According to r2SCAN, Ti3Cu5 (Fmmm, orthorhombic) has an energy above the hull (EAH) of 85 meV/atom, a cohesive energy of 4.24 eV atom⁻¹, a D(E_F) of 0.72 per eV per atom, a bare electronic specific heat coefficient γ of 13.60 mJ/(mol K²) and a ρ of 7.08 g cm⁻³.
At the r2SCAN level, 2H-copper gallium oxide (CuGaO2) (P63/mmc, hexagonal) shows a vibrational contribution to the entropy at 50 K of 6.0 J/(mol K), a vibrational contribution to the entropy at 100 K of 22.0 J/(mol K), a vibrational contribution to the entropy at 200 K of 54.0 J/(mol K), a vibrational contribution to the entropy at 298 K of 81.6 J/(mol K), a vibrational contribution to the entropy at 600 K of 141.6 J/(mol K) and a vibrational contribution to the entropy at 1000 K of 190.4 J/(mol K). In the lab, CuGaO2 (R-3m) shows a standard entropy of 83.3 J/(mol K) (298 K).
At the r2SCAN level, V3MoRu2 (Cmmm) shows an energy above the hull (EAH) of 6 meV/atom, a cohesive energy of 5.68 eV atom⁻¹, a D(E_F) of 0.78 per eV per atom, a bare electronic specific heat coefficient γ of 10.98 mJ/(mol K²) and a ρ of 9.16 g cm⁻³.
According to r2SCAN, Sr2Pd3As3 (Immm, orthorhombic) has an energy above the hull (EAH) of 0.0 meV/atom, a cohesive energy of 4.01 eV atom⁻¹, a D(E_F) of 0.30 per eV per atom, a bare electronic specific heat coefficient γ of 5.68 mJ/(mol K²) and a ρ of 7.06 g cm⁻³.
According to r2SCAN, Mn2P3 (C2/m, monoclinic) has an energy above the hull (EAH) of 66 meV/atom, a cohesive energy of 3.74 eV atom⁻¹, a D(E_F) of 0.24 per eV per atom, a bare electronic specific heat coefficient γ of 2.80 mJ/(mol K²) and a ρ of 4.97 g cm⁻³.
According to PBEsol+DMFT, Y3Pt2Ni3 (P-62m, hexagonal) (at the lattice parameters of Y3Pt2Au3) has an electronic specific heat coefficient of 41.360 mJ/(mol K²).
According to PBEsol+DMFT, Ti6In2N (P-3m1, trigonal) (at p = 3 GPa) has an electronic specific heat coefficient of 36.558 mJ/(mol K²).
At the r2SCAN level, MgPd3Al9 (C2/m, monoclinic) shows an energy above the hull (EAH) of 67 meV/atom, a cohesive energy of 3.98 eV atom⁻¹, a D(E_F) of 0.25 per eV per atom, a bare electronic specific heat coefficient γ of 7.5 mJ/(mol K²) and a ρ of 4.66 g cm⁻³.